{"compound": "La3Te", "space_group": "Pnma", "method": "r2SCAN+rVV10", "energy above the convex hull [meV per atom]": 26, "crystal binding energy relative to isolated atoms [eV/atom]": 4.70, "electronic DOS g(EF) [per eV per atom]": 1.15, "γ_bare [mJ/(mol K²)]": 10.88, "ρ [g/cc]": 6.73, "energy of formation including the spin-orbit interaction [eV/atom]": -0.898}
{"compound": "Ca3CoScO6", "space_group": "R-3c", "method": "r2SCAN+U", "constant-volume heat capacity at 50 K [J/(mol K)]": 15, "constant-volume heat capacity at 100 K [J/(mol K)]": 74, "constant-volume heat capacity at 200 K [J/(mol K)]": 167, "constant-volume heat capacity at 298 K [J/(mol K)]": 213, "constant-volume heat capacity at 600 K [J/(mol K)]": 256, "constant-volume heat capacity at 1000 K [J/(mol K)]": 267}
{"compound": "CoPd2Al3", "space_group": "P4/mmm", "system": "(110) slab, 6.2 Å thick film", "method": "PBEsol+DMFT", "Sommerfeld constant [mJ/(mol K²)]": 11.514}
{"compound": "Sc5GaN6", "space_group": "P2/m", "method": "PET-OMAD-S (machine-learned potential)", "lowest Γ-point phonon frequency excluding acoustic modes (imaginary reported as negative) [cm-1]": 101.8, "average linear thermal expansion coefficient at 300 K [ppm/K]": 10.19, "heat-capacity-weighted average of the mode Grüneisen parameters at 300 K": 2.066, "Cp(300 K) [J/(mol K)]": 232.9, "entropy at 298.15 K [J/(mol K)]": 199.8}
{"compound": "Zn3WN4", "space_group": "Pmn21", "method": "r2SCAN", "volume V at T = 300 K [Å^3/atom]": 12.29, "density at 300 K [g/cc]": 7.37, "static-lattice bulk modulus [GPa]": 162, "0 K bulk modulus [GPa]": 158, "300 K bulk modulus [GPa]": 156, "isobaric heat capacity at 300 K [J/(mol K)]": 151.2}
{"compound": "beryl (Be3Al2Si6O18)", "method": "r2SCAN", "constant-volume heat capacity at 50 K [J/(mol K)]": 29, "constant-volume heat capacity at 100 K [J/(mol K)]": 119, "constant-volume heat capacity at 200 K [J/(mol K)]": 299, "constant-volume heat capacity at 298 K [J/(mol K)]": 426, "constant-volume heat capacity at 600 K [J/(mol K)]": 606, "constant-volume heat capacity at 1000 K [J/(mol K)]": 676, "lab value": "heat capacity 417 J/(mol K) (beryl, 298 K)"}
{"compound": "YAg2Sn", "space_group": "Pmmn", "method": "r2SCAN", "energy above the convex hull [meV per atom]": 104, "crystal binding energy relative to isolated atoms [eV/atom]": 3.68, "electronic DOS g(EF) [per eV per atom]": 0.39, "γ_bare [mJ/(mol K²)]": 3.64, "ρ [g/cc]": 7.94, "energy of formation including the spin-orbit interaction [eV/atom]": -0.396}
{"compound": "Ti3Pt4Bi2Sb2", "space_group": "I-42m", "method": "r2SCAN", "constant-volume heat capacity at 50 K [J/(mol K)]": 92, "constant-volume heat capacity at 100 K [J/(mol K)]": 185, "constant-volume heat capacity at 200 K [J/(mol K)]": 244, "constant-volume heat capacity at 298 K [J/(mol K)]": 261, "constant-volume heat capacity at 600 K [J/(mol K)]": 271, "constant-volume heat capacity at 1000 K [J/(mol K)]": 273}
{"compound": "PrScGe", "space_group": "I4/mmm", "method": "r2SCAN", "energy above the convex hull [meV per atom]": 0.0, "electronic DOS g(EF) [per eV per atom]": 0.49, "γ_bare [mJ/(mol K²)]": 3.42, "ρ [g/cc]": 5.66, "total mag. moment w/o 4f contribution [μB per formula unit]": 1}
{"compound": "Ba2Eu3Cu2Mn2O12", "space_group": "I4/mmm", "method": "r2SCAN+U", "energy above the convex hull [meV per atom]": 10, "electronic DOS g(EF) [per eV per atom]": 0.42, "γ_bare [mJ/(mol K²)]": 20.8, "ρ [g/cc]": 7.25}
{"compound": "YbCu4Ag", "space_group": "F-43m", "method": "r2SCAN", "energy above the convex hull [meV per atom]": 0.0, "crystal binding energy relative to isolated atoms [eV/atom]": 3.59, "electronic DOS g(EF) [per eV per atom]": 0.71, "γ_bare [mJ/(mol K²)]": 10.02, "ρ [g/cc]": 10.07, "energy of formation including the spin-orbit interaction [eV/atom]": -0.194, "lab value": "Sommerfeld coefficient 210 mJ/(mol K²)"}
{"compound": "CeCoIn5", "space_group": "P4/mmm", "method": "r2SCAN", "energy above the convex hull [meV per atom]": 0.0, "crystal binding energy relative to isolated atoms [eV/atom]": 3.29, "electronic DOS g(EF) [per eV per atom]": 0.47, "γ_bare [mJ/(mol K²)]": 7.70, "ρ [g/cc]": 7.98, "lab value": "Sommerfeld coefficient 300.3 mJ/(mol K²) (HoCoGa5 type, 2.3 K, C/T at Tc in zero field, not fully developed)"}
{"compound": "ordered Sn0.5Ge0.25Si0.25", "space_group": "I-42d", "method": "r2SCAN", "vibrational entropy S_vib at T = 50 K [J/(mol K)]": 4.8, "vibrational entropy S_vib at T = 100 K [J/(mol K)]": 12.5, "vibrational entropy S_vib at T = 200 K [J/(mol K)]": 25.0, "vibrational entropy S_vib at T = 298 K [J/(mol K)]": 33.9, "vibrational entropy S_vib at T = 600 K [J/(mol K)]": 50.5, "vibrational entropy S_vib at T = 1000 K [J/(mol K)]": 63.1}
{"compound": "RhCo2Ni8", "space_group": "C2/m", "method": "PBEsol+DMFT", "Sommerfeld constant [mJ/(mol K²)]": 185.8}
{"compound": "Mo2Ir3Co3", "space_group": "Pm", "method": "PBEsol+DMFT", "Sommerfeld constant [mJ/(mol K²)]": 29.568}
{"compound": "SrCuAs", "space_group": "P6_3/mmc", "method": "r2SCAN, harmonic", "upper-to-lower edge frequency ratio of the lowest phonon band gap (r2SCAN, 1 if no gap)": 1.04, "r2SCAN ZPE [meV per atom]": 24.7, "harmonic vibrational entropy at 298 K from r2SCAN [J/(mol K)]": 113.7}